Computed values

1. SnGaCa2 [P21/m, #11]: r²SCAN unit cell volume 226.4 Å³, number of atoms in the cell 8
2. IrCsS2 [P-3m1, #164]: PBEsol volume of the unit cell (4 atoms) 88.31 Å³, volume per atom 22.08 Å³